PBE run on Ni3Zn3In2 in Pmm2 finished: unit cell volume = 119.1 Å³, number of formula units Z = 1, volume per atom = 14.89 Å³
PET-OMAD-S (machine-learned potential) run on Sn2CN4 in Aea2, #41 finished: unit cell volume (28 atoms) = 534.1 Å³